## Li3MgAu2 [C2/m], (001) surface
DFT-r2SCAN results
work function: 2.73 eV

## Hf2Ge3 [Pmmn], (011) surface
r2SCAN+rVV10 results
work function: 4.37 eV

## La2GeS [I4_1/amd], (105) facet
r2SCAN+rVV10 results
work function: 3.05 eV

## Sn2Ag2Ba [I4/mmm], (101) facet
DFT-r2SCAN results
work function: 2.67 eV

## GdFe4B [P6/mmm], (10-11) surface
DFT-r2SCAN results
work function: 3.53 eV

## ZnCo2Gd2 [Immm], (011) facet
DFT-r2SCAN results
work function: 3.63 eV

## GaCu2RuSc4 [R-3m], (10-11) facet, a half layer of Ga termination above Sc
DFT-r2SCAN results
work function: 3.55 eV

## Heusler SnMnPd2, (110) facet, SnMnPd2 termination above SnMnPd2
DFT-r2SCAN results
work function: 4.45 eV